DFT results

We ran r²SCAN on the Mg interstitial in rhombohedral Zr3C2 (#166) and found that its Mg–host binding energy for a single guest atom is -2.75 eV, its voltage for inserting one magnesium atom is -1.38 V, its relaxation volume of one Mg interstitial is 19.8 Å^3 and its total magnetic moment of the cell with one extra Mg atom relative to the pristine cell is 0.00 μ_B.